Within r²SCAN+U, K2CeInCl8 (space group P2/m) is found to have a magnetic moment of 1.00 μB per formula unit.
Within r²SCAN, LiYMgWN4 (space group I-4, no. 82) is found to have a magnetic moment of 0.00 μB per formula unit.
Within r²SCAN, ThB2C2 (space group P4/mbm, no. 127) is found to have a magnetic moment of 0.00 μB per formula unit.
Co4Al3Ni (space group Immm) was studied in GGA-PBEsol (remark: another spin order may be lower), where its magnetic moment equals 4.58 μB per formula unit.